Calculated properties

Formula, Space group, Case, Theory, Result
NdHO, "P4/nmm, #129", at 300 K, r²SCAN, lattice thermal conductivity (a) 15 W/(m K); lattice thermal conductivity (b) 15 W/(m K); lattice thermal conductivity (c) 13 W/(m K)
Ti5C3P2, "R-3m, #166", -, r²SCAN, volume 12 Å³ per atom
LiCuCoF6, "P42nm, #102", -, r²SCAN+U, electron effective mass 9.20 electron masses
SrFeRhP2, "I-4m2, #119", -, r²SCAN, "electrons per atom (filled shells, Fe 3d) 6.9; band centre from the Fermi level (filled shells, Fe 3d) -2.64 eV; electrons per atom (filled shells, Rh 4d) 8.4; band centre from the Fermi level (filled shells, Rh 4d) -3.65 eV; electrons per atom (filled shells, P 3p) 3.9; band centre from the Fermi level (filled shells, P 3p) -4.28 eV"
TmAuSn, F-43m, -, r²SCAN, bulk modulus 95 GPa
BiBO3, "P21/c, #14", "missing boron atom, in the growth that favours it most", r²SCAN with HSE06 band edges, formation energy with Fermi level at valence band top (charge +2) 1.87 eV; formation energy with Fermi level at valence band top (charge +1) 2.57 eV; formation energy with Fermi level at valence band top (charge 0) 4.00 eV; formation energy with Fermi level at valence band top (charge -1) 5.08 eV; formation energy with Fermi level at valence band top (charge -2) 6.66 eV
layered perovskite LiLaTiO4, -, at 300 K, r²SCAN, lattice thermal conductivity (a) 7.1 W/(m K); lattice thermal conductivity (b) 7.1 W/(m K); lattice thermal conductivity (c) 4.7 W/(m K)
Mg2Zn3Se4Te, R3m, "(11-20) surface, 8.2 Å film", HSEsol+SOC, calculated band gap 2.8 eV
Au4AlO2, "R-3m, #166", -, r²SCAN, calculated band gap 0.0 eV
Tl3Ce2USe6, "C2/m, #12", -, r²SCAN+rVV10, formation energy -1.4 eV per atom
FrRbSO4, "P3m1, #156", -, r²SCAN, volume 20 Å³ per atom
CrTi3Te6(31-1) surface, "C2/m, #12", -, r²SCAN, surface energy 0.4 J/m²
rock-salt PbSe, Fm-3m, -, r²SCAN+rVV10, mean Bader charge (Pb) 0.95 e; mean Bader charge (Se) -0.95 e
SnV4O12, "C2, #5", substitutional chromium impurity at the tin site, "the study of a defect (r²SCAN, against HSE06's band edges)", "defect's formation energy in mid-gap, under the growth that favours it 0.94 eV"
KMn4As3, "P4/mmm, #123", -, r²SCAN, formation energy -0.6 eV per atom
ZrTi3Fe2, P4/mmm, -, r²SCAN, Curie temperature 633 K; mean field temperature 798 K; Curie Weiss temperature 798 K